DFT results

1. 3R-MoSeS, interstitial S, at the defect's most favorable μ limit: r2SCAN+rVV10 with HSE06 band edges E<sub>form</sub> at the VBM (q = +2) 4.16 eV, E<sub>form</sub> at the VBM (q = +1) 3.93 eV, E<sub>form</sub> at the VBM (q = 0) 3.53 eV, E<sub>form</sub> at the VBM (q = -1) 4.99 eV, E<sub>form</sub> at the VBM (q = -2) 6.63 eV
2. Y2O2Te (space group I4/mmm), Zr on Y's site, in the growth that favours it most: r2SCAN with HSE06 band edges (remark: further charges may be stable) E<sub>form</sub> at the VBM (q = +1) -1.11 eV, E<sub>form</sub> at the VBM (q = 0) 0.26 eV, E<sub>form</sub> at the VBM (q = -1) 2.32 eV
3. cubic IrSbTe (space group P2<sub>1</sub>3), Te-site I, at the defect's most favorable μ limit: r2SCAN with HSE06 band edges (remark: further charges may be stable) E<sub>form</sub> at the VBM (q = +1) 0.74 eV, E<sub>form</sub> at the VBM (q = 0) 1.97 eV
4. TiSn9O20 (space group C2/m), F on O's site, site 4i at 0.06 0 0.25, in the growth that favours it most: r2SCAN with HSE06 band edges (remark: further charges may be stable) E<sub>form</sub> at the VBM (q = +1) -2.69 eV, E<sub>form</sub> at the VBM (q = 0) 0.09 eV
5. epsilon-V<sub>4</sub>Ag<sub>2</sub>O<sub>11</sub> (space group C2/m), vanadium-site vacancy, 4i site at (0.15, 0, 0.15), in equilibrium with the host's decomposition products: r2SCAN with HSE06 band edges (remark: further charges may be stable) E<sub>form</sub> at the VBM (q = +1) 4.50 eV, E<sub>form</sub> at the VBM (q = 0) 4.85 eV, E<sub>form</sub> at the VBM (q = -1) 4.99 eV, E<sub>form</sub> at the VBM (q = -2) 7.10 eV
6. rhombohedral CaMg<sub>3</sub>C<sub>4</sub>O<sub>12</sub> (space group R32), O-site Cl, Wyckoff position 9e (0.86, 0, 0.5), at the chemical potential limit most favorable to the defect: r2SCAN with HSE06 band edges E<sub>form</sub> at the VBM (q = +1) 0.01 eV, E<sub>form</sub> at the VBM (q = 0) 4.30 eV, E<sub>form</sub> at the VBM (q = -1) 8.88 eV
7. cubic Al<sub>4</sub>Sb<sub>3</sub>As (space group P-43m), interstitial As, at the defect's most favorable μ limit: r2SCAN+rVV10 with HSE06 band edges (remark: further charges may be stable) E<sub>form</sub> at the VBM (q = +2) 2.52 eV, E<sub>form</sub> at the VBM (q = +1) 2.59 eV, E<sub>form</sub> at the VBM (q = -1) 3.94 eV
8. monoclinic MgSr<sub>2</sub>TeO<sub>6</sub> (space group C2/m), Mg-site Li, at the defect's most favorable μ limit: r2SCAN with HSE06 band edges E<sub>form</sub> at the VBM (q = +2) 0.44 eV, E<sub>form</sub> at the VBM (q = 0) 1.15 eV, E<sub>form</sub> at the VBM (q = -1) 2.06 eV
9. MgHgSi2P4 (space group I-4), Hg vacancy, in the growth that favours it most: r2SCAN with HSE06 band edges (remark: further charges may be stable) E<sub>form</sub> at the VBM (q = +4) 1.45 eV, E<sub>form</sub> at the VBM (q = +2) 1.95 eV, E<sub>form</sub> at the VBM (q = 0) 2.72 eV, E<sub>form</sub> at the VBM (q = -1) 3.19 eV, E<sub>form</sub> at the VBM (q = -2) 3.92 eV
10. tetragonal Bi<sub>2</sub>Ca<sub>4</sub>O (space group I4/mmm), O-site N, at the defect's most favorable μ limit: r2SCAN+rVV10 with HSE06 band edges E<sub>form</sub> at the VBM (q = 0) 0.30 eV, E<sub>form</sub> at the VBM (q = -1) 0.31 eV
11. monoclinic HfCu<sub>2</sub>Te<sub>2</sub>Se (space group C2/m), Hf-site Fe, at the defect's most favorable μ limit: r2SCAN with HSE06 band edges (remark: further charges may be stable) E<sub>form</sub> at the VBM (q = -1) 1.08 eV, E<sub>form</sub> at the VBM (q = -2) 1.87 eV, E<sub>form</sub> at the VBM (q = -3) 3.49 eV
12. Ag4CdSi2S7 (space group Cc), Sr on Ag's site, site 4a at 0 0.1 0, in the growth that favours it most: r2SCAN with HSE06 band edges E<sub>form</sub> at the VBM (q = +1) 0.03 eV, E<sub>form</sub> at the VBM (q = -1) 4.28 eV
13. chalcopyrite InAgSe<sub>2</sub> (space group I-42d), In-site Mg, at the defect's most favorable μ limit: r2SCAN+rVV10 with HSE06 band edges E<sub>form</sub> at the VBM (q = +1) 1.59 eV, E<sub>form</sub> at the VBM (q = 0) 0.92 eV, E<sub>form</sub> at the VBM (q = -1) 0.97 eV
14. Cd3SeS2 (space group Fdd2), interstitial Se, in the growth that favours it most: r2SCAN+rVV10 with HSE06 band edges E<sub>form</sub> at the VBM (q = +2) 0.78 eV, E<sub>form</sub> at the VBM (q = +1) 1.17 eV, E<sub>form</sub> at the VBM (q = 0) 1.70 eV, E<sub>form</sub> at the VBM (q = -1) 4.57 eV
15. monoclinic ZnBa<sub>2</sub>Si<sub>2</sub>O<sub>7</sub> (space group C2/c), Zn-site Al, at the defect's most favorable μ limit: r2SCAN with HSE06 band edges (remark: further charges may be stable) E<sub>form</sub> at the VBM (q = +1) -3.70 eV, E<sub>form</sub> at the VBM (q = -1) 7.58 eV
16. BaBi2O4 (space group C2/m), Cl on O's site, site 4i at 0.34 0 0.58, in the growth that favours it most: r2SCAN+rVV10 with HSE06 band edges (remark: further charges may be stable) E<sub>form</sub> at the VBM (q = +1) -0.89 eV, E<sub>form</sub> at the VBM (q = 0) 2.80 eV
17. 10H-SiC (space group P3m1), Si-site Ti, Wyckoff 1c, x = 2/3, y = 1/3, z = 0.9, under growth conditions that most favour this defect: r2SCAN with HSE06 band edges E<sub>form</sub> at the VBM (q = 0) 2.24 eV, E<sub>form</sub> at the VBM (q = -1) 5.39 eV, E<sub>form</sub> at the VBM (q = -2) 8.77 eV
18. orthorhombic TiBaO<sub>3</sub> (space group Amm2), Ba-site Tb, at the defect's most favorable μ limit: r2SCAN with HSE06 band edges (remark: further charges may be stable; By its imaginary polar vibration the perfect crystal would distort at 0 K, and these numbers are for the undistorted form) E<sub>form</sub> at the VBM (q = +1) -3.07 eV
19. Bi3InTe6 (space group R3m), Te vacancy, site 3a at 0 0 0.2, in the growth that favours it most: r2SCAN+rVV10 with HSE06 band edges (remark: further charges may be stable) E<sub>form</sub> at the VBM (q = +2) 0.48 eV, E<sub>form</sub> at the VBM (q = 0) 1.44 eV
20. monoclinic Al<sub>7</sub>BN<sub>8</sub> (space group Cm), interstitial P atom, at the defect's most favorable μ limit: r2SCAN with HSE06 band edges E<sub>form</sub> at the VBM (q = -2) 12.56 eV, E<sub>form</sub> at the VBM (q = -3) 16.55 eV
21. orthorhombic Ge<sub>2</sub>ON<sub>2</sub> (space group Cmc2<sub>1</sub>), Ge-site vacancy, assuming phase equilibrium with the bulk decomposition products: r2SCAN with HSE06 band edges (remark: further charges may be stable) E<sub>form</sub> at the VBM (q = -4) 21.68 eV
22. alpha-AgGaO2 (space group R-3m), Nd on Ag's site, in equilibrium with the phases into which the crystal would decompose: r2SCAN with HSE06 band edges (remark: further charges may be stable) E<sub>form</sub> at the VBM (q = +2) 2.34 eV, E<sub>form</sub> at the VBM (q = +1) 4.18 eV, E<sub>form</sub> at the VBM (q = 0) 6.16 eV
23. Cu2CdSnTe4 (space group I-42m), N on Te's site, in the growth that favours it most: r2SCAN+rVV10 with HSE06 band edges E<sub>form</sub> at the VBM (q = 0) 3.31 eV, E<sub>form</sub> at the VBM (q = -1) 3.34 eV
24. BaYAgSe3 (space group Cmcm), Ba vacancy, in the growth that favours it most: r2SCAN+rVV10 with HSE06 band edges (remark: further charges may be stable) E<sub>form</sub> at the VBM (q = -1) 2.00 eV, E<sub>form</sub> at the VBM (q = -2) 2.19 eV
25. MgGeN2 (space group Cm), interstitial Ge, in equilibrium with the phases into which the crystal would decompose: r2SCAN with HSE06 band edges (remark: further charges may be stable) E<sub>form</sub> at the VBM (q = 0) 7.17 eV
26. monoclinic CaS<sub>2</sub>C<sub>2</sub>N<sub>2</sub> (space group C2/c), N-site vacancy, assuming phase equilibrium with the bulk decomposition products: r2SCAN with HSE06 band edges E<sub>form</sub> at the VBM (q = +1) 1.41 eV, E<sub>form</sub> at the VBM (q = 0) 3.47 eV, E<sub>form</sub> at the VBM (q = -1) 6.72 eV, E<sub>form</sub> at the VBM (q = -2) 9.74 eV, E<sub>form</sub> at the VBM (q = -3) 13.87 eV
27. delafossite CuScO2 (space group R-3m), Mg on Sc's site, in the growth that favours it most: r2SCAN with HSE06 band edges (remark: further charges may be stable) E<sub>form</sub> at the VBM (q = -1) 1.10 eV
28. CsTeSe3 (space group P21/c), F on Se's site, site 4e at 0.12 0.6 0.47, in the growth that favours it most: r2SCAN+rVV10 with HSE06 band edges (remark: further charges may be stable) E<sub>form</sub> at the VBM (q = +1) 1.19 eV, E<sub>form</sub> at the VBM (q = 0) 1.04 eV, E<sub>form</sub> at the VBM (q = -1) 1.59 eV
29. rhombohedral Ga<sub>4</sub>ZnAs<sub>4</sub>S (space group R3m), As-site O, 3a site at x = 0, y = 0, z = 0.95, growth conditions giving the lowest defect formation energy: r2SCAN with HSE06 band edges E<sub>form</sub> at the VBM (q = +1) 1.30 eV, E<sub>form</sub> at the VBM (q = 0) 2.40 eV, E<sub>form</sub> at the VBM (q = -1) 3.60 eV
30. BiScO3 (space group C2/c), Sn on Bi's site, in the growth that favours it most: r2SCAN with HSE06 band edges E<sub>form</sub> at the VBM (q = 0) 2.05 eV, E<sub>form</sub> at the VBM (q = -1) 4.05 eV
31. monoclinic NH<sub>4</sub>ScAs<sub>2</sub>O<sub>7</sub> (space group P2<sub>1</sub>/c), antisite Sc on the As sublattice, 4e site (0.44, 0.63, 0.69), in equilibrium with the decomposition products of the host: r2SCAN with HSE06 band edges (remark: further charges may be stable; The perfect crystal gains by a distortion that a defect or a carrier set off in another calculation, so it is probably unstable at 0 K, and these numbers are for the undistorted form; From another starting structure this defect rearranged the whole cell, so a lower form exists, its energies are upper limits, and its levels may be wrong) E<sub>form</sub> at the VBM (q = 0) 4.82 eV, E<sub>form</sub> at the VBM (q = -1) 7.30 eV, E<sub>form</sub> at the VBM (q = -2) 9.83 eV
32. MgScGaO4 (space group Imma), Al on Mg's site, in the growth that favours it most: r2SCAN with HSE06 band edges E<sub>form</sub> at the VBM (q = +1) -2.92 eV, E<sub>form</sub> at the VBM (q = 0) 1.81 eV